r2SCAN run on Ba₂MgAu₃In₄ in P4̄m2 finished: real relative permittivity (n² − k²) at 633 nm = -8.6, imaginary part of the dielectric function at 633 nm = 16
r2SCAN run on CaPd₅P₂ in Immm finished: heat of formation = -0.7 eV/atom